Ba2PaIrS6 (Fm-3m) / r2SCAN shifted to the HSE06 gap / optical absorption coefficient for vertical transitions at a wavelength of 589 nm: 0.00 per μm / ideal solar conversion efficiency of a 0.5 micron thick PV cell without phonon-assisted absorption: 14.2 %